Simulation summary

crystal & symmetry & case & functional & remark & result \\
\hline
Bi$_{2}$TeO$_{6}$ & Cmce & substitutional Sn impurity at the Te site & r2SCAN, against HSE06's band edges & - & min(E$_{T}$ − E$_{V}$, E$_{C}$ − E$_{T}$) for the deepest defect level 0.70 eV \\
SnGeO$_{4}$ & Cmmm & substitutional Ga impurity at the Ge site & r2SCAN, against HSE06's band edges & - & min(E$_{T}$ − E$_{V}$, E$_{C}$ − E$_{T}$) for the deepest defect level 0.89 eV; depth of the impurity acceptor level above the top of the valence band 0.89 eV \\
ScSb$_{3}$Te$_{6}$ & R$\bar{3}$m & substitutional Sn impurity at the Sb site & r2SCAN+rVV10, against HSE06's band edges & - & min(E$_{T}$ − E$_{V}$, E$_{C}$ − E$_{T}$) for the deepest defect level 0.16 eV; defect acceptor level above the valence band edge 0.16 eV; classical barrier for nonradiative carrier capture 1.59 eV; peak position of the acceptor luminescence band 0.74 eV \\
SnSi2O6 & C2/c & interstitial Co & r2SCAN, against HSE06's band edges & - & min(E$_{T}$ − E$_{V}$, E$_{C}$ − E$_{T}$) for the deepest defect level 1.77 eV \\
ZnMg$_{5}$N$_{4}$ & Pmmn & interstitial H atom & a hydrogen-like model (on r2SCAN's band mass) & a hydrogen-like estimate & min(E$_{T}$ − E$_{V}$, E$_{C}$ − E$_{T}$) for the deepest defect level 0.02 eV \\
InCs$_{3}$As$_{2}$ & Ibam & interstitial H atom & r2SCAN+rVV10, against HSE06's band edges & - & min(E$_{T}$ − E$_{V}$, E$_{C}$ − E$_{T}$) for the deepest defect level 0.33 eV; donor level below the CBM 0.33 eV; defect acceptor level above the valence band edge 0.85 eV; formation energy of interstitial H⁺ with the Fermi level at the valence band maximum 0.25 eV \\